compound & space group & theory & remark & result \\
\hline
SnWF5 & C2/c & r2SCAN+U and HSE06 & has imaginary modes & optical permittivity ε_opt 2.98; refractive index (RI) 1.73; birefringence 0.087; sub-gap reflectivity R 0.071; optical polarizability 10.0 Å³ per formula unit; maximum polar LO phonon wavenumber 542 cm⁻¹ \\
SrNb2O6 & P63/mcm & DFT-r2SCAN & has imaginary modes & optical permittivity ε_opt 4.10; refractive index (RI) 2.03; birefringence 0.379; sub-gap reflectivity R 0.115; optical polarizability 15.8 Å³ per formula unit; maximum polar LO phonon wavenumber 736 cm⁻¹ \\
RbZr2(PO4)3 & R-3c & DFT-r2SCAN & - & optical permittivity ε_opt 2.89; lattice contribution to the static dielectric constant 6.74; refractive index (RI) 1.70; birefringence 0.031; sub-gap reflectivity R 0.067; optical polarizability 24.7 Å³ per formula unit \\
Ca2YPtO6 & P21/c & DFT-HSE06 & - & optical permittivity ε_opt 6.70; refractive index (RI) 2.59; birefringence 0.324; sub-gap reflectivity R 0.196; optical polarizability 20.1 Å³ per formula unit \\
Y2MnCrO6 & P21/c & DFT-HSE06 & - & optical permittivity ε_opt 4.76; refractive index (RI) 2.18; birefringence 0.066; sub-gap reflectivity R 0.138; optical polarizability 14.7 Å³ per formula unit \\
CsZnPO4 & Pnma & DFT-r2SCAN & has imaginary modes & optical permittivity ε_opt 2.59; refractive index (RI) 1.61; birefringence 0.011; sub-gap reflectivity R 0.054; optical polarizability 9.76 Å³ per formula unit; maximum polar LO phonon wavenumber 1185 cm⁻¹ \\
BaGa2Si2O8 & C2/c & HSEsol & - & optical permittivity ε_opt 2.63 \\
AgAsTeO6 & P-31c & DFT-r2SCAN & - & optical permittivity ε_opt 4.01; lattice contribution to the static dielectric constant 5.27; refractive index (RI) 2.00; birefringence 0.186; sub-gap reflectivity R 0.112; optical polarizability 13.9 Å³ per formula unit \\